Computed values

1. BaSr2Ga2Sn2 in Immm, No. 71: r²SCAN ΔE_hull 0.0 meV per atom, cohesive energy of the solid 3.28 eV per atom, N(EF) 0.28 per eV per atom, bare electronic specific heat coefficient γ 4.55 mJ/(mol K²), density 5.07 g/cm3, E_form (SOC) -0.735 eV per atom
2. UNpGa in P-1: r²SCAN ΔE_hull 89 meV per atom, cohesive energy of the solid 4.45 eV per atom, N(EF) 1.21 per eV per atom, bare electronic specific heat coefficient γ 8.52 mJ/(mol K²), density 15.19 g/cm3, E_form (SOC) -0.208 eV per atom
3. MnPd12Cu6 in R-3, No. 148: r²SCAN ΔE_hull 27 meV per atom, cohesive energy of the solid 4.12 eV per atom, N(EF) 0.82 per eV per atom, bare electronic specific heat coefficient γ 36.9 mJ/(mol K²), density 10.75 g/cm3
4. Nb2Si in P-62m: r²SCAN ΔE_hull 111 meV per atom, cohesive energy of the solid 6.39 eV per atom, N(EF) 0.98 per eV per atom, bare electronic specific heat coefficient γ 6.90 mJ/(mol K²), density 7.19 g/cm3
5. Pd5CuP in P4/mmm, No. 123: r²SCAN ΔE_hull 11 meV per atom, cohesive energy of the solid 4.30 eV per atom, N(EF) 0.42 per eV per atom, bare electronic specific heat coefficient γ 6.93 mJ/(mol K²), density 10.23 g/cm3
6. Mg4HfIn5 in P4/mmm, No. 123: r²SCAN ΔE_hull 32 meV per atom, cohesive energy of the solid 2.66 eV per atom, N(EF) 0.43 per eV per atom, bare electronic specific heat coefficient γ 10.2 mJ/(mol K²), density 6.33 g/cm3, E_form (SOC) -0.144 eV per atom
7. Pd5Cu2Au5 in C2/m, No. 12: r²SCAN ΔE_hull 17 meV per atom, cohesive energy of the solid 3.90 eV per atom, N(EF) 0.41 per eV per atom, bare electronic specific heat coefficient γ 11.6 mJ/(mol K²), density 14.73 g/cm3, E_form (SOC) -0.121 eV per atom
8. Sc2TiIr3 in Cmmm, No. 65: r²SCAN ΔE_hull 38 meV per atom, cohesive energy of the solid 6.71 eV per atom, N(EF) 0.58 per eV per atom, bare electronic specific heat coefficient γ 8.22 mJ/(mol K²), density 12.28 g/cm3, E_form (SOC) -1.014 eV per atom
9. CaMgBi in I4/mmm, No. 139: r²SCAN+rVV10 ΔE_hull 22 meV per atom, cohesive energy of the solid 2.92 eV per atom, N(EF) 0.19 per eV per atom, bare electronic specific heat coefficient γ 1.32 mJ/(mol K²), density 5.43 g/cm3, E_form (SOC) -0.708 eV per atom
10. La2NiIr3Al4 in P-4m2, No. 115: r²SCAN ΔE_hull 34 meV per atom, cohesive energy of the solid 5.68 eV per atom, N(EF) 0.57 per eV per atom, bare electronic specific heat coefficient γ 13.5 mJ/(mol K²), density 9.12 g/cm3, E_form (SOC) -0.842 eV per atom
11. Ta2PtAl3 in P6_3/mmc, No. 194: r²SCAN ΔE_hull 0.0 meV per atom, cohesive energy of the solid 6.09 eV per atom, N(EF) 0.28 per eV per atom, bare electronic specific heat coefficient γ 3.96 mJ/(mol K²), density 11.47 g/cm3, E_form (SOC) -0.696 eV per atom
12. La3RhSi2 in Pnma, No. 62: r²SCAN ΔE_hull 0.0 meV per atom, cohesive energy of the solid 5.28 eV per atom, N(EF) 0.22 per eV per atom, bare electronic specific heat coefficient γ 3.12 mJ/(mol K²), density 6.09 g/cm3